First-principles data

We ran r²SCAN with HSE06 band edges on Ge on Al's site in Al2GeO4F2 (Pnma) and found that its E(+1/-1) - E_VBM is 5.21 eV and its E_CBM - E(+1/-1) is 1.25 eV.